Compound	Space group	Case	Theory	Remark	Result
orthorhombic In4Ni2Ho5	Pbam, No. 55	-	r2SCAN meta-GGA	-	volume 22.7 Å³/atom
cubic CaSrSi	F-43m, No. 216	neutral missing Sr atom (V_Sr), vs. pure elements, 24 atoms/cell	DFT (PBEsol)	-	formation energy 2.86 eV
tetragonal Al8Fe4U	I4/mmm, No. 139	-	r2SCAN meta-GGA	-	states at the Fermi level per eV per atom of its element (U 6d) 0.36; states at the Fermi level per eV per atom of its element (U 5f) 1.23; states at the Fermi level per eV per atom of its element (Fe 3d) 0.72; states at the Fermi level per eV per atom of its element (Al 3p) 0.22
monoclinic NbSc	P21/m, No. 11	-	r2SCAN meta-GGA	-	unscreened plasma energy of free electrons 3.07 eV; least unscreened plasma energy over polarisations 2.54 eV; lowest plasmon 8.88 eV; sunlight absorbed by an opaque piece 38 %; daylight through a 10 nm film 15 %; width of hyperbolic range 0.00 eV
rhombohedral Ho2SrTe4	R-3m, No. 166	-	r2SCAN+rVV10	-	formation energy -1.71 eV/atom
WMo8	I4/mmm	-	EAM (force field)	-	shear modulus (Hill average) 126.9 GPa; Young's modulus (Hill average) 329.9 GPa; elastic constant C11 464.1 GPa; elastic constant C12 179.7 GPa; elastic constant C13 179.7 GPa; elastic constant C33 464.1 GPa
hexagonal NH6InP2O6	P63mc, No. 186	-	r2SCAN+rVV10	-	field gradient Vzz (N) -0.046 ×10²¹ V/m²; field gradient's asymmetry (N) 0.00; quadrupole coupling size (N) 0.022 MHz; highest NQR line (N) 0.017 MHz; field gradient Vzz (In) 0.68 ×10²¹ V/m²; field gradient's asymmetry (In) 0.00
tetragonal CdAg2SiSe4	I-42m, No. 121	N-on-Se substitution (N_Se), growth conditions most conducive to defect formation	r2SCAN+rVV10 with HSE06 band edges	further charges may be stable	formation energy with Fermi level in mid gap 2.84 eV
Co6Pd3PtNi6	Fmm2	-	EAM (force field)	-	volume 12.0 Å³/atom
monoclinic Rh2La5Ge5	C2/m, No. 12	-	r2SCAN meta-GGA	-	reflectance (450 nm) 47 %; reflectance (550 nm) 46 %; reflectance (633 nm) 45 %; reflectance (650 nm) 46 %
PtTeSe/Mo0.75W0.25S2 bilayer	-	-	r2SCAN+rVV10	-	binding energy 16.15 meV/Å²; spacing 3.363 Å; interface dipole 0.042 eV
Ti3SnSe3Te5	P3m1	-	TM	-	density of states within about 0.4 eV of the Fermi level 0.609 states/eV per atom
hexagonal alumina (Al2O3)	P63/mmc, No. 194	P = 12 GPa	r2SCAN meta-GGA	-	change in volume -4.513 %
Cs4CaNi3F12	R-3m	at 300 K	r2SCAN+U	-	lattice thermal conductivity within one 100 nm grain (a) 1.3 W/(m K); lattice thermal conductivity within one 100 nm grain (b) 1.3 W/(m K); lattice thermal conductivity within one 100 nm grain (c) 1.9 W/(m K)
orthorhombic In6Ni6Mg	Immm, No. 71	-	r2SCAN meta-GGA	-	states at the Fermi level 0.40 per eV per atom
trigonal CaSiTeO6	P312, No. 149	T = 600 K	r2SCAN meta-GGA	-	lattice thermal conductivity (a) 7.9 W/(m K); lattice thermal conductivity (b) 7.9 W/(m K); lattice thermal conductivity (c) 3.0 W/(m K)